Calculated properties

HSE06+SOC gives electrons in the conduction band of CaRhF5 (space group C2/c, no. 15) an absolute Seebeck coefficient S(T = 300 K) at doping level N = 1e+18 cm⁻³ of -697 μV/K, an absolute Seebeck coefficient S(T = 300 K) at doping level N = 1e+19 cm⁻³ of -499 μV/K, an absolute Seebeck coefficient S(T = 300 K) at doping level N = 1e+20 cm⁻³ of -303 μV/K and an absolute Seebeck coefficient S(T = 300 K) at doping level N = 1e+21 cm⁻³ of -117 μV/K.
DFT-r2SCAN predicts that BaB2Se4 (space group I4/m) has an E_above_hull of 56 meV atom⁻¹, an E_coh per atom of 4.32 eV atom⁻¹ and a mass density of 4.68 g cm⁻³.
r²SCAN+rVV10 with HSE06 band edges predicts that a vacant S site (Va(S)) in C8H7KO2S (space group P21/c, no. 14) (in equilibrium with the phases into which the crystal would decompose) has an E_form (EF at midgap) of 2.56 eV.
r²SCAN+rVV10 gives a FrNdCdPo3(010) slab (space group Cmcm, no. 63) (remark: may be polar) a surface energy γ of 0.40 J m-2.
r²SCAN+rVV10 predicts that MgO(100) on an Al4CO4(010) substrate has a work of separation per unit area of 0.72 J m-2, a d_min (film–substrate) of 1.89 Å and a potential step due to the interface dipole of -1.44 eV.
MACE-MPA-0 (machine-learned potential) predicts that ordered Zr1.5Ti1.5Sn (space group P-6m2, no. 187) (1 + 1 superlattice) has a volume of 20.0 Å³/atom.
r²SCAN shifted to the HSE06 gap predicts that Cu2Ge3O8 (space group C2/m) has an E_onset (direct absorption, α = 1/μm) of 3.80 eV, a calculated energy difference ΔE (absorption onset minus band gap) of 0.05 eV, an E_onset (direct absorption, α = 10/μm) of 4.41 eV, an absorption coefficient at 589 nm from direct transitions of 0.00 per μm and a η_max of an ideal 0.5 μm thick solar cell (direct transitions only) of 0.2 %.
DFT-r2SCAN gives CsDySb2Te5 (space group Pnma, no. 62) (temperature: 300) a lattice thermal conductivity κL in the c direction at 300 K from the phonon BTE with the r2SCAN functional of 0.24 W m⁻¹ K⁻¹.
DFT-r2SCAN gives HfZrCS (space group P63mc, no. 186) a centroid of the occupied S 3p PDOS (EF = 0) of -5.43 eV.
DFT-PBEsol predicts that cubic perovskite SrCoO3 has a resistivity ρ at 300 K of 24.0 micro-ohm cm.
r²SCAN+rVV10 predicts that MnPt3Ni12 (space group P4/mmm, no. 123) has a volume of 11.6 Å³/atom.
r²SCAN+rVV10 gives LiTlBr4 (space group I-4, no. 82) a formation energy per atom of -0.94 eV atom⁻¹.
DFT-r2SCAN gives VNbCN (space group C2/m, no. 12) (at 6 GPa) an a-axis length of 10.10 Å, a lattice parameter b of 3.030 Å, a lattice parameter c of 5.249 Å, a mass density of 7.140 g cm⁻³, a nearest-neighbor distance averaged over all atoms of 2.061 Å and a minimum distance from Nb to its nearest neighbors of 2.089 Å.
WC predicts that CoV (space group Pm-3m, no. 221) has a net magnetization of 0.93 Bohr magnetons per atom.
r²SCAN+rVV10 gives W2C(101) on a HfS2(0001) substrate (remark: this method failed a lab check: work of separation) a work of separation per unit area of 1.86 J m-2.
r²SCANh predicts that NiFe3O5F (space group P21) has an Eg (r2SCANh) of 2.84 eV and a ΔEg (smallest vertical gap minus band gap, r²SCANh) of 0.06 eV.